First-principles data

monolayer SnO on Zn(10-10) by r²SCAN+rVV10 => vacuum level shift on adding the 2D layer -0.394 eV
Cd(10-10)/single-layer ZrS2 contact by r²SCAN+rVV10 => vacuum level shift on adding the 2D layer 1.11 eV